intermetallic Ca2Ni2Al3 in C2/m, no. 12 by DFT (r2SCAN) (remark: metallic, and in good metals electrons carry most of the heat) -> Pugh ratio (K/G) 1.58, P-wave velocity VP 6.09 km s⁻¹, sound velocity vT (shear mode) 3.57 km s⁻¹, average elastic wave velocity vm 3.95 km s⁻¹, Debye temp. 443 K, minimum lattice thermal conductivity 1.0 W/(m·K)
intermetallic TiPd6Cu in P4/mmm, no. 123 by DFT (r2SCAN) (remark: metallic, and in good metals electrons carry most of the heat) -> Pugh ratio (K/G) 2.96, P-wave velocity VP 5.01 km s⁻¹, sound velocity vT (shear mode) 2.42 km s⁻¹, average elastic wave velocity vm 2.72 km s⁻¹, Debye temp. 332 K, minimum lattice thermal conductivity 0.92 W/(m·K)
Sc3Ni4Ge4 (scandium nickel germanide) in Immm, no. 71 by DFT (r2SCAN) (remark: metallic, and in good metals electrons carry most of the heat) -> Pugh ratio (K/G) 1.63, P-wave velocity VP 6.17 km s⁻¹, sound velocity vT (shear mode) 3.58 km s⁻¹, average elastic wave velocity vm 3.97 km s⁻¹, Debye temp. 481 K, minimum lattice thermal conductivity 1.2 W/(m·K)
intermetallic TiFeGa5 in P4/mmm, no. 123 by DFT (r2SCAN) (remark: metallic, and in good metals electrons carry most of the heat) -> Pugh ratio (K/G) 1.94, P-wave velocity VP 5.09 km s⁻¹, sound velocity vT (shear mode) 2.81 km s⁻¹, average elastic wave velocity vm 3.13 km s⁻¹, Debye temp. 376 K, minimum lattice thermal conductivity 0.97 W/(m·K)
CaSb2O4 in C2/m, no. 12 by r2SCAN+rVV10 -> Pugh ratio (K/G) 1.58, P-wave velocity VP 3.50 km s⁻¹, sound velocity vT (shear mode) 2.05 km s⁻¹, average elastic wave velocity vm 2.27 km s⁻¹, Debye temp. 266 K, minimum lattice thermal conductivity 0.66 W/(m·K)
RuIrSi2 (ruthenium iridium silicide) in Cm, no. 8 by DFT (r2SCAN) (remark: metallic, and in good metals electrons carry most of the heat) -> Pugh ratio (K/G) 2.27, P-wave velocity VP 6.10 km s⁻¹, sound velocity vT (shear mode) 3.21 km s⁻¹, average elastic wave velocity vm 3.59 km s⁻¹, Debye temp. 456 K, minimum lattice thermal conductivity 1.3 W/(m·K)
intermetallic NbRh8 in I4/mmm, no. 139 by DFT (r2SCAN) (remark: metallic, and in good metals electrons carry most of the heat) -> Pugh ratio (K/G) 1.82, P-wave velocity VP 6.28 km s⁻¹, sound velocity vT (shear mode) 3.53 km s⁻¹, average elastic wave velocity vm 3.93 km s⁻¹, Debye temp. 485 K, minimum lattice thermal conductivity 1.3 W/(m·K)
Ba4SrSn5O15 in R-3m by DFT (r2SCAN) -> Pugh ratio (K/G) 1.57, P-wave velocity VP 6.51 km s⁻¹, sound velocity vT (shear mode) 3.82 km s⁻¹, average elastic wave velocity vm 4.24 km s⁻¹, Debye temp. 524 K, minimum lattice thermal conductivity 1.4 W/(m·K)
ThLaN2I in P2_1/m, no. 11 by r2SCAN+rVV10 -> Pugh ratio (K/G) 3.19, P-wave velocity VP 3.30 km s⁻¹, sound velocity vT (shear mode) 1.55 km s⁻¹, average elastic wave velocity vm 1.75 km s⁻¹, Debye temp. 176 K, minimum lattice thermal conductivity 0.41 W/(m·K)
DyFe2B2 (dysprosium iron boride) in I4/mmm, no. 139 by DFT (r2SCAN) (remark: metallic, and in good metals electrons carry most of the heat) -> Pugh ratio (K/G) 1.66, P-wave velocity VP 5.58 km s⁻¹, sound velocity vT (shear mode) 3.23 km s⁻¹, average elastic wave velocity vm 3.58 km s⁻¹, Debye temp. 469 K, minimum lattice thermal conductivity 1.3 W/(m·K)
intermetallic Ca2Ir3ZnGa4 in P-4m2, no. 115 by DFT (r2SCAN) (remark: metallic, and in good metals electrons carry most of the heat) -> Pugh ratio (K/G) 4.23, P-wave velocity VP 4.04 km s⁻¹, sound velocity vT (shear mode) 1.71 km s⁻¹, average elastic wave velocity vm 1.93 km s⁻¹, Debye temp. 219 K, minimum lattice thermal conductivity 0.60 W/(m·K)
BaIrSb2 in Cmcm by r2SCAN+rVV10 (remark: metallic, and in good metals electrons carry most of the heat) -> Pugh ratio (K/G) 2.13, P-wave velocity VP 3.72 km s⁻¹, sound velocity vT (shear mode) 2.00 km s⁻¹, average elastic wave velocity vm 2.23 km s⁻¹, Debye temp. 221 K, minimum lattice thermal conductivity 0.48 W/(m·K)
intermetallic NbVMo4 in P4/mmm, no. 123 by DFT (r2SCAN) (remark: metallic, and in good metals electrons carry most of the heat) -> Pugh ratio (K/G) 2.42, P-wave velocity VP 6.35 km s⁻¹, sound velocity vT (shear mode) 3.28 km s⁻¹, average elastic wave velocity vm 3.67 km s⁻¹, Debye temp. 437 K, minimum lattice thermal conductivity 1.2 W/(m·K)
FeCrF6 (iron chromium fluoride) in R-3, no. 148 by r2SCAN+U -> Pugh ratio (K/G) 0.84, P-wave velocity VP 4.93 km s⁻¹, sound velocity vT (shear mode) 3.34 km s⁻¹, average elastic wave velocity vm 3.65 km s⁻¹, Debye temp. 473 K, minimum lattice thermal conductivity 1.2 W/(m·K)
intermetallic Ba3Au3Zn2 in Cmcm, no. 63 by DFT (r2SCAN) (remark: metallic, and in good metals electrons carry most of the heat) -> Pugh ratio (K/G) 2.77, P-wave velocity VP 2.41 km s⁻¹, sound velocity vT (shear mode) 1.19 km s⁻¹, average elastic wave velocity vm 1.33 km s⁻¹, Debye temp. 128 K, minimum lattice thermal conductivity 0.28 W/(m·K)
LiMn4O8 in P212121 by r2SCAN+U -> Pugh ratio (K/G) 1.78, P-wave velocity VP 6.98 km s⁻¹, sound velocity vT (shear mode) 3.95 km s⁻¹, average elastic wave velocity vm 4.40 km s⁻¹, Debye temp. 598 K, minimum lattice thermal conductivity 1.7 W/(m·K)
LaPS4 in I41/acd by r2SCAN+rVV10 -> Pugh ratio (K/G) 2.12, P-wave velocity VP 4.39 km s⁻¹, sound velocity vT (shear mode) 2.36 km s⁻¹, average elastic wave velocity vm 2.64 km s⁻¹, Debye temp. 270 K, minimum lattice thermal conductivity 0.60 W/(m·K)
intermetallic NbGa in I4_1/amd, no. 141 by DFT (r2SCAN) (remark: metallic, and in good metals electrons carry most of the heat) -> Pugh ratio (K/G) 2.16, P-wave velocity VP 5.76 km s⁻¹, sound velocity vT (shear mode) 3.08 km s⁻¹, average elastic wave velocity vm 3.44 km s⁻¹, Debye temp. 402 K, minimum lattice thermal conductivity 1.0 W/(m·K)
Sr3NiRh2O9 (strontium nickel rhodium oxide) in P-3m1, no. 164 by r2SCAN+U (remark: metallic, and in good metals electrons carry most of the heat) -> Pugh ratio (K/G) 2.15, P-wave velocity VP 6.51 km s⁻¹, sound velocity vT (shear mode) 3.49 km s⁻¹, average elastic wave velocity vm 3.89 km s⁻¹, Debye temp. 505 K, minimum lattice thermal conductivity 1.4 W/(m·K)
Mn7F16 (manganese fluoride) in R-3, no. 148 by r2SCAN+U -> Pugh ratio (K/G) 2.71, P-wave velocity VP 5.35 km s⁻¹, sound velocity vT (shear mode) 2.66 km s⁻¹, average elastic wave velocity vm 2.99 km s⁻¹, Debye temp. 372 K, minimum lattice thermal conductivity 1.0 W/(m·K)
Ba2Mg6In3 in P-62m by DFT (r2SCAN) (remark: metallic, and in good metals electrons carry most of the heat) -> Pugh ratio (K/G) 1.98, P-wave velocity VP 3.73 km s⁻¹, sound velocity vT (shear mode) 2.05 km s⁻¹, average elastic wave velocity vm 2.28 km s⁻¹, Debye temp. 218 K, minimum lattice thermal conductivity 0.45 W/(m·K)
ScSe5 in Cmcm by r2SCAN+rVV10 (remark: metallic, and in good metals electrons carry most of the heat) -> Pugh ratio (K/G) 2.97, P-wave velocity VP 2.97 km s⁻¹, sound velocity vT (shear mode) 1.43 km s⁻¹, average elastic wave velocity vm 1.61 km s⁻¹, Debye temp. 162 K, minimum lattice thermal conductivity 0.37 W/(m·K)
TaP3 (tantalum phosphide) in Imm2, no. 44 by DFT (r2SCAN) (remark: metallic, and in good metals electrons carry most of the heat) -> Pugh ratio (K/G) 1.41, P-wave velocity VP 6.21 km s⁻¹, sound velocity vT (shear mode) 3.75 km s⁻¹, average elastic wave velocity vm 4.15 km s⁻¹, Debye temp. 491 K, minimum lattice thermal conductivity 1.2 W/(m·K)
MgZrTi3S8 (magnesium zirconium titanium sulfide) in R-3m, no. 166 by DFT (r2SCAN) -> Pugh ratio (K/G) 1.48, P-wave velocity VP 5.53 km s⁻¹, sound velocity vT (shear mode) 3.30 km s⁻¹, average elastic wave velocity vm 3.65 km s⁻¹, Debye temp. 399 K, minimum lattice thermal conductivity 0.91 W/(m·K)